## HfV2SnS8 in P2/m, no. 10
BEEF-vdW results
remark: doubtful: it relaxed to a cell whose proportions differ from the given one's by over 8%; another spin order may be lower
total spin moment per formula unit: 1.83 μB